When BaIrCu2 (R-3m) is calculated with r²SCAN, the energy above hull is 75 meV/atom, the cohesive energy is 4.32 eV/atom, the states at Fermi level is 0.48 per eV per atom, the unenhanced Sommerfeld coefficient is 4.52 mJ/(mol K²), the density is 8.79 g/cm³ and the formation energy with spin-orbit coupling is -0.083 eV/atom. When Ta$_{2}$VN$_{3}$ (Ima2, no. 46) is calculated with PBEsol+DMFT, the electronic heat capacity coefficient γ is 2.220 mJ/(mol K²).